Calculations on FeNi4Zn3 [No. 123] with r2SCAN yield a V/N of 11.5 A^3/atom.
Calculations on MgO [No. 166] with r2SCAN yield a 2p orbital population per O atom (occupied states) of 5.5 and an oxygen 2p band centre (filled states only, valence band top at zero) of -1.90 eV.
Calculations on PbCuAsO4 [No. 2] with r²SCAN+SOC yield a valence-band spin splitting of 0.00 meV, a k-linear spin-splitting coefficient of the valence band of 0.00 eV Å, a conduction-band spin splitting of 0.00 meV and a spin-splitting coefficient αCB of 0.00 eV Å.
Calculations on BeAl2GeN4 [Pc] with HSE06 yield a theoretical energy gap of 5.36 eV.
With r²SCAN+SOC, we obtain for Cd2SnGeP4 [I-4] an Eg (r2SCAN+SOC) of 1.01 eV.
With r2SCAN, we obtain for K4V(CN)6 [P21/c] a mean Bader basin volume V_Bader of K of 21.5 Å³, a mean Bader basin volume V_Bader of V of 9.1 Å³, a mean Bader basin volume V_Bader of C of 13.6 Å³ and a mean Bader basin volume V_Bader of N of 23.9 Å³.
With r²SCAN+SOC, we obtain for Ni2RhCu [No. 139] a spin magnetization of 0.57 T.
Calculations on SrCuCrSe3 [No. 11] with r2SCAN yield a 3d orbital population per Cu atom (occupied states) of 9.8, a copper 3d band centre (filled states only, valence band top at zero) of -2.40 eV, a 3d orbital population per Cr atom (occupied states) of 4.7, a chromium 3d band centre (filled states only, valence band top at zero) of -2.93 eV, a 4p orbital population per Se atom (occupied states) of 4.9 and a selenium 4p band centre (filled states only, valence band top at zero) of -3.53 eV.